Calculated properties

thallium molybdenum purple bronze (Mo6TlO17); DFT-HSE06; largest absolute integrated magnetization in any Mo atomic sphere 0.28 Bohr magnetons; largest absolute integrated magnetization in any O atomic sphere 0.12 Bohr magnetons
Fe2O(CO3)2 (C2/c); DFT-HSE06; largest absolute integrated magnetization in any Fe atomic sphere 3.73 Bohr magnetons
V2O3F3 (P1); DFT-HSE06; largest absolute integrated magnetization in any V atomic sphere 0.73 Bohr magnetons; largest absolute integrated magnetization in any O atomic sphere 0.12 Bohr magnetons
CrO2H (R3m); DFT-HSE06; largest absolute integrated magnetization in any Cr atomic sphere 2.45 Bohr magnetons
FrMnVF6 (Imma); DFT-HSE06; largest absolute integrated magnetization in any Mn atomic sphere 4.22 Bohr magnetons; largest absolute integrated magnetization in any V atomic sphere 1.53 Bohr magnetons
Co2BiRbCl8 (R-3); DFT-HSE06; largest absolute integrated magnetization in any Co atomic sphere 2.56 Bohr magnetons
InCrBr3 (P21/c); DFT-HSE06; largest absolute integrated magnetization in any Cr atomic sphere 3.55 Bohr magnetons
CuAg5F8 (I-4); DFT-HSE06; largest absolute integrated magnetization in any Cu atomic sphere 0.81 Bohr magnetons; largest absolute integrated magnetization in any Ag atomic sphere 0.57 Bohr magnetons